DFT results

| crystal | symmetry | case | functional | result | observed |
|---|---|---|---|---|---|
| CoB | Cmcm | - | r²SCAN | computed Eg 0.00 eV | CoB (Pnma): band gap 0 eV (a metal, no gap) |
| Dy2O2(CN2) | P-3m1 | at 300 K | r²SCAN | median mean free path of heat carriers 30 nm; thermal-conductivity-weighted median phonon group velocity 2.7 km/s; median phonon lifetime (heat-carrying modes) 11 ps | - |